Simulation summary

Hf3Zr3IrSb2 [P31m], Mn substituting for Zr, 1 in 9 / PBEsol+DMFT / largest paramagnetic-state d-shell local moment at long times: 3.731 μB / maximum short-time (τ = 0) d-shell moment: 3.847 μB
HgS [P6$_{3}$/m, hexagonal] / r2SCAN+rVV10 / average net Bader charge per Hg atom: 0.58 e / average net Bader charge per S atom: -0.58 e
Pt$_{8}$Ti [I4/mmm, tetragonal] / the Boltzmann equation for a metal (r2SCAN, scaled by Ziman's formula, with PBEsol's spin-orbit correction) / Ziman resistivity ρ$_{e}$-ph at T = 77 K (r²SCAN plus SOC correction, if any): 3.56 μΩ cm
GeI$_{6}$K$_{2}$O$_{18}$ [R$\bar{3}$, rhombohedral], N-for-O substitution, 18f site at (0.08, 0.16, 0.1) / r2SCAN with HSE06 band edges / ZPL energy for electron capture by the 0 charge state: 2.70 eV / relaxation energy E$_{rel}$ (electron capture, initial charge 0): 1.23 eV / mean phonon energy of the q → q − 1 electron-capture transition with q = 0: 48 meV / lower bound to the Huang-Rhys S factor for electron capture at a centre in charge state 0: 25.6 / classical CC-diagram barrier to nonradiative electron trapping by a defect of charge 0: 0.43 eV / emission maximum assuming radiative electron capture by a center of charge 0: 1.46 eV
Sc6Al2CN [Fm-3m], -2.4% uniaxial strain along [111] / DFT-HSE06 / N(E) within ~0.2 eV of E$_{F}$: 0.256 states/eV per atom
Fr$_{4}$Na$_{4}$SeTe$_{3}$ [I4mm, tetragonal] / HISS / lowest zone-center optical phonon frequency (negative if imaginary): 28.31 cm^-1
AsBrCF$_{6}$NS$_{3}$ [P$\bar{1}$, triclinic] / r2SCAN+rVV10 / C-site V$_{zz}$: -1.17 ×10²¹ V/m² / EFG asymmetry parameter η at the C site: 0.02 / As-site V$_{zz}$: 2.28 ×10²¹ V/m² / EFG asymmetry parameter η at the As site: 0.12 / abs(C$_{Q}$) for As: 17.1 MHz / As NQR frequency ν$_{NQR}$ (highest line): 8.58 MHz
Ru$_{2}$YZn$_{3}$ [Cmmm, orthorhombic] / DFT-PBEsol / lowest zone-center optical phonon frequency (negative if imaginary): 32.87 cm^-1
AuBaS$_{6}$ [P$\bar{1}$, triclinic] / r2SCAN+rVV10 / vibrational Helmholtz energy A$_{vib}$ at 50 K: 36 meV atom⁻¹ / vibrational Helmholtz energy A$_{vib}$ at 100 K: 31 meV atom⁻¹ / vibrational Helmholtz energy A$_{vib}$ at 200 K: 10 meV atom⁻¹ / vibrational Helmholtz energy A$_{vib}$ at 298 K: -20 meV atom⁻¹ / vibrational Helmholtz energy A$_{vib}$ at 600 K: -155 meV atom⁻¹ / vibrational Helmholtz energy A$_{vib}$ at 1000 K: -393 meV atom⁻¹
SbSe$_{3}$Y [P2$_{1}$/m, monoclinic], T/K = 300 / r2SCAN+rVV10 / cutoff frequency for 50% of the phonon heat transport: 32 cm^-1 / cutoff frequency for 90% of the phonon heat transport: 90 cm^-1
MgO$_{6}$Rh$_{2}$Sn [R3, rhombohedral] / DFT-r2SCAN / electron–LO-phonon coupling constant α$_{e}$: 0.846 / electron polaron stabilization energy: 52 meV / electron effective mass including polaronic renormalisation: 1.7 mₑ / average longitudinal optical (LO) phonon energy: 61 meV
Pt2PdSn [P4/mmm] / DFT-r2SCAN / Bader volume averaged over Pt sites: 17.8 Å³ / Bader volume averaged over Pd sites: 15.1 Å³ / Bader volume averaged over Sn sites: 14.1 Å³